Holes in YHfSbO6 (P-31c) was studied in r2SCAN + spin-orbit coupling (remark: The holes are so heavy that they may hop rather than move in bands, which the calculation assumes), where its Seebeck coefficient at 900 K (doping 1e+18 per cm³) equals 889 μV/K, its Seebeck coefficient at 900 K (doping 1e+19 per cm³) equals 691 μV/K, its Seebeck coefficient at 900 K (doping 1e+20 per cm³) equals 493 μV/K and its Seebeck coefficient at 900 K (doping 1e+21 per cm³) equals 293 μV/K.
KCu2MnCl6 (C2/c) was studied in r2SCAN+U+rVV10, where its nearest neighbours (Cu–Cl) equals 2.24 Å, its nearest neighbours (Mn–Cl) equals 2.33 Å and its nearest neighbours (K–Cl) equals 3.00 Å.
CuPtLa2 (#38) was studied in r2SCAN, where its lowest optical phonon at the zone centre (negative if imaginary) equals 67.95 cm⁻¹.
Within r2SCAN, CuSr3Te2O9 (#164) is found to have a states at Fermi level with spin-orbit coupling of 0.08 per eV per atom.